Calculated properties

NiAgSi<sub>2</sub>O<sub>6</sub> (C2/c) / PBE+U / unit-cell volume (40 atoms): 460.8 Å³
CdAgScP<sub>2</sub> (P3m1) / PET-OMat-S (machine-learned potential) / conventional cell volume: 98.01 Å³ / number of atoms in the cell: 5 / volume per atom: 19.60 Å³
Bi<sub>2</sub>Ag<sub>3</sub>K<sub>2</sub>Rb (R-3m) / r2SCAN+rVV10 / conventional cell volume (hexagonal axes, 24 atoms): 761.8 Å³
orthorhombic dimolybdenum carbide / DFT (PBE) / conventional cell volume (12 atoms): 150.7 Å³ / volume per atom: 12.56 Å³
NbW3Mo2 (Amm2) / DFT (PBEsol) / cell volume V (12 atoms): 190.0 Å³
HgSnCd<sub>2</sub>S<sub>2</sub>Te<sub>2</sub> (Cm) / BEEF-vdW / unit cell volume (16 atoms): 535.9 Å³ / volume per atom: 33.49 Å³
InLaGeSe<sub>4</sub> (P2<sub>1</sub>) / r2SCAN+rVV10 / unit cell volume: 398.2 Å³ / number of formula units Z: 2 / volume per atom: 28.44 Å³
MnFe2PtGe2 (P3m1) / MACE-MPA-0 (machine-learned potential) / volume of the unit cell: 81.77 Å³ / number of formula units Z: 1
Sn<sub>3</sub>Si (Pmma) / GFN1-xTB (tight binding) / conventional cell volume: 245.1 Å³ / number of formula units Z: 2
GaInLi<sub>2</sub>Se<sub>4</sub> (I-4) / HSE06 hybrid DFT / cell volume V: 397.8 Å³ / number of atoms in the cell: 16
AGSe (P4<sub>2</sub>/m) / r2SCAN meta-GGA / unit cell volume (Z = 2): 249.9 Å³
rock-salt hafnium monocarbide / PET-OMat-S (machine-learned potential) / volume of the conventional unit cell (8 atoms): 100.2 Å³ / volume per atom: 12.52 Å³
TiSnS4 (C2/m) / DFT-LDA / conventional cell volume (12 atoms): 236.9 Å³ / volume per atom: 19.74 Å³
Ga2NSb (P3m1) / PBE+D3 / unit cell volume (4 atoms): 77.19 Å³
WMoGe<sub>4</sub> (Cmmm) / PET-OMat-S (machine-learned potential) / volume of the conventional unit cell: 185.0 Å³ / number of formula units Z: 2 / volume per atom: 15.41 Å³
Ti<sub>15</sub>Bi<sub>16</sub>SiO<sub>56</sub> (P-1) / r2SCAN meta-GGA / conventional cell volume (88 atoms): 1116 Å³ / volume per atom: 12.68 Å³
L12 CoNi<sub>3</sub> (Pm-3m) / EAM (force field) / unit-cell volume (4 atoms): 43.84 Å³
Au<sub>3</sub>Ni (C2/m) / EAM (force field) / cell volume: 125.5 Å³ / number of formula units Z: 2
Lu<sub>2</sub>GeO<sub>5</sub> (C2/c) / HSE06 hybrid DFT / volume of the conventional unit cell (Z = 8): 886.4 Å³ / volume per atom: 13.85 Å³
CsBiGeS4 (P21/c) / DFT (PBEsol) / cell volume V: 784.8 Å³ / number of formula units Z: 4 / volume per atom: 28.03 Å³
ScIr2Si2 (P21/c) / r2SCAN meta-GGA / unit cell volume: 296.6 Å³ / number of atoms in the cell: 20 / volume per atom: 14.83 Å³
rock-salt scandium mononitride (Fm-3m) / DFT (PBE) / volume of the unit cell (8 atoms): 91.74 Å³
Mg<sub>4</sub>SSe<sub>3</sub> (Pmm2) / MACE-MPA-0 (machine-learned potential) / unit-cell volume: 209.5 Å³ / number of formula units Z: 1
fcc lithium metal / DFT (PBE) / unit-cell volume (4 atoms): 83.11 Å³
cubic MoNaS₃ (Pm-3m) / rSCAN / unit cell volume: 105.0 Å³ / number of formula units Z: 1
EuNi2Ga3 (Cmcm) / PBE+U / cell volume: 411.6 Å³ / number of formula units Z: 4
Rb3Pr2SmSe6 (C2/m) / r2SCAN+rVV10 / cell volume (24 atoms): 774.2 Å³ / volume per atom: 32.26 Å³
Ti<sub>3</sub>TlS<sub>6</sub> (P-3m1) / r2SCAN meta-GGA / unit-cell volume: 205.4 Å³ / number of formula units Z: 1
NbTiZrN<sub>3</sub> (P3m1) / DFT (PBEsol) / unit cell volume: 63.13 Å³ / number of atoms in the cell: 6 / volume per atom: 10.52 Å³
KBaGaO3 (C2/m) / SevenNet-0 (machine-learned potential) / unit cell volume (24 atoms): 483.9 Å³ / volume per atom: 20.16 Å³
TiMoGe2 (P-6m2) / optB88-vdW / cell volume V (Z = 1): 66.00 Å³
AuMgBa (P-6m2) / DFT (PBEsol) / cell volume (Z = 1): 89.57 Å³ / volume per atom: 29.86 Å³